First-principles data

Task: estimate the r²SCAN result for Y6WO12 in R-3 (at 600 K).
Answer: 3rd-order/2nd-order force ratio in percent for thermal displacements with classical statistics 22, percentage of the inverse lifetime of heat-carrying phonons due to four-phonon collisions 15 and coherence contribution to lattice thermal conductivity in percent 30

Task: estimate the r2SCAN+rVV10 result for monoclinic C12H17OP in P21, No. 4.
Answer: electron effective mass mn* (density of states) 6.7 mₑ, effective density of states in the conduction band at 300 K 4.3e+20 per cm³, energy distance from the lowest conduction band to the next 0.00 eV, mh 4.0 mₑ, valence band DOS mass 7.1 mₑ and Nv at 300 K 4.7e+20 per cm³

Q: What does LDA give for the point defect Cd_Mg in hexagonal Mg3Ir2CuIn3 intermetallic in P-62m, No. 189 (1 in 9)?
A: The electronic density of states near the Fermi level (within about 0.4 eV) is 0.405 states/eV per atom.

Task: estimate the r²SCAN result for InAlRuO6 in P-31c.
Answer: stiffness coefficient c11 339 GPa, stiffness coefficient c12 147 GPa, stiffness coefficient c13 124 GPa, stiffness coefficient c33 220 GPa, stiffness coefficient c44 81.5 GPa and stiffness coefficient c15 7.1 GPa